DFT results

When rhombohedral CdHgSe₂ (space group No. 166) is calculated with PET-OMAD-S (machine-learned potential), the energy relative to the P4/mmm order is 13.36 meV/atom.